DFT results

La3N4Y (Pm-3m)
functional: HSE
computed lowest direct bandgap: 0.64 eV
computed E_g (with SOC): 0.48 eV
computed lowest direct energy gap with spin–orbit effects: 0.48 eV

Pm-3m NiAl(111) on Pnma GdGaO3(110)
functional: r²SCAN+rVV10
minimum distance across the interface d_min: 1.74 Å
interfacial dipole: 0.17 eV

NiPt5 (P4/mmm), no spin
functional: vdW-DF2
DOS within ~0.4 eV of E_F: 1.569 states/eV per atom

BaInLa (P4/nmm)
functional: r²SCAN
net magnetic moment μ: 0.00 Bohr magnetons per atom

Br4CoCu2 (I-42m), (101) surface, 9.9 Å film
functional: HSE
computed bandgap energy: 2.88 eV

GaInLa2O6 (P21/c)
functional: r²SCAN
nearest-neighbour Ga–O distance: 1.99 Å
nearest-neighbour In–O distance: 2.16 Å
nearest-neighbour La–O distance: 2.40 Å

BSc3 (Pnma)
functional: r²SCAN
formation energy per atom: -0.21 eV per atom

CuLaPdSb2 (P4/nmm)
functional: r²SCAN
zz component of the La electric-field-gradient tensor in its principal axis system: 0.53 ×10²¹ V/m²
EFG asymmetry parameter η at the La site: 0.00
absolute value of eQV_zz/h at the lanthanum nucleus: 2.62 MHz
highest La NQR frequency: 0.562 MHz
zz component of the Cu electric-field-gradient tensor in its principal axis system: -1.20 ×10²¹ V/m²
EFG asymmetry parameter η at the Cu site: 0.00

Ag2MgSSe3Si (Cm), at 300 K
functional: r²SCAN
median MFP of heat-carrying phonons: 4.7 nm
κ-weighted median phonon speed: 1.7 km s⁻¹
median lifetime of heat-carrying phonons: 3.8 ps

Te2TlTm (R-3m), carriers: electrons
functional: full matrix elements in PBEsol, on HSE06's bands
full-matrix-element electron mobility: 52 cm²/(V s)

Ca3Ta2O8 (R-3m)
functional: mBEEF
remark: doubtful: it includes the strain energy of another functional's geometry
formation energy per atom: -3.21 eV per atom

TiAsS (Immm)
functional: r²SCAN
computed bandgap energy: 0.00 eV

Ca3TiOS4 (P-1)
functional: r²SCAN
V/N: 21.1 Å³ per atom

Li3PaPu2Se6 (C2/m)
functional: r²SCAN
computed insulating-spin bandgap: 2.84 eV

PaRb3Te4 (Cmmm)
functional: r²SCAN+rVV10
⟨q_Bader⟩(Rb): 0.78 e
⟨q_Bader⟩(Pa): 1.94 e
⟨q_Bader⟩(Te): -1.07 e

F6KTiV (C2/c)
functional: r²SCAN+U
energy above the hull (EAH): 44 meV/atom
mass density: 2.88 g/cc